r²SCAN shifted to the HSE06 gap gives BiHfMg2O6 (R3) a theoretical onset–gap separation (E_onset − E_gap) of 1.61 eV, an E_onset (direct absorption, α = 10/μm) of 2.76 eV, a direct optical absorption coefficient α at λ = 589 nm of 0.00 per μm and a η_max of an ideal 0.5 μm thick solar cell (direct transitions only) of 3.1 %. r2SCAN gives neutral Ga on the Au site (site 2 of 3) in Au4Ga3La2Sb (P-4m2) (supercell of 30 atoms) an average outward relaxation of the first-neighbor shell around the defect of 0.011 Å and a greatest distance moved by any host atom of 0.028 Å. HSE06 predicts that Ra3PbSe4 (Cmmm) has a theoretical smallest direct gap of 2.83 eV, a theoretical electronic band gap E_g with SOC included of 2.38 eV and a theoretical direct band gap with SOC of 2.40 eV. r2SCAN gives Al4CoRh2Ru (C2/m) a mean atomic volume of 12.7 Å3/atom.